Computed values

Task: estimate the r²SCAN result for BaPO3F [P2_1/c].
Answer: magnetic moment per formula unit 0.00 μB

Task: estimate the r2SCAN+U result for CrMgTlF6 [Ima2].
Answer: magnetic moment per formula unit 0.00 μB

Task: estimate the PBE+U result for CrNiPO5 [C2/c].
Answer: magnetic moment per formula unit 0.00 μB

Task: estimate the r²SCAN result for Ga3P4H3 [Cm].
Answer: magnetic moment per formula unit 0.00 μB

Task: estimate the r2SCAN+rVV10 result for 2H-GaAgO2.
Answer: magnetic moment per formula unit 0.00 μB

Task: estimate the r²SCAN result for YPaO4 [P4/mmm].
Answer: magnetic moment per formula unit 0.00 μB

Q: What does r²SCAN give for Sc4C2SBr [R-3m]?
A: The magnetic moment per formula unit is 0.00 μB.

Task: estimate the r2SCAN+U result for Cr3NiO6 [P2_1].
Answer: magnetic moment per formula unit 6.0 μB

Task: estimate the r2SCAN+rVV10 result for Zn2P2S6 [P-1].
Answer: magnetic moment per formula unit 0.00 μB

Task: estimate the r²SCAN result for ZnCo2La [R-3m].
Answer: magnetic moment per formula unit 0.00 μB

Task: estimate the r2SCAN+rVV10 result for Mg5SrSbAs3 [P3m1].
Answer: magnetic moment per formula unit 0.00 μB

Task: estimate the r²SCAN result for CuNiMg4 [P6_222].
Answer: magnetic moment per formula unit 0.00 μB